Calculated properties

formula & symmetry & theory & reflectance (450 nm) [%] & reflectance (550 nm) [%] & reflectance (633 nm) [%] & reflectance (650 nm) [%] \\
\hline
Zr₃Nb & Cmcm & r2SCAN & 56 & 60 & 63 & 63 \\
Sc₄Pd₂AgGa & R-3m & r2SCAN & 31 & 34 & 44 & 46 \\
Y₂Ga₄Al₃ & Cmce & r2SCAN & 63 & 64 & 66 & 66 \\
NbNi₄Rh & F-43m & r2SCAN & 63 & 64 & 65 & 66 \\
Ba6Ir2Au & P-31m & r2SCAN & 38 & 35 & 42 & 45 \\
MgIr₂Ga & P4/mmm & r2SCAN & 45 & 45 & 41 & 40 \\
Zr₃TaN₂ & Cmcm & r2SCAN & 48 & 47 & 44 & 44 \\
Sc₅Pd₆In & Immm & r2SCAN & 29 & 38 & 53 & 57 \\
Ti₂MoPt & Fm-3m & r2SCAN & 65 & 67 & 58 & 57 \\
Sr₂In₃ & Fdd2 & r2SCAN & 50 & 64 & 66 & 66 \\
MgV2Ru3 & P4/mmm & r2SCAN & 65 & 64 & 65 & 65 \\
Au₇Sb₃ & Immm & r2SCAN & 76 & 79 & 80 & 80 \\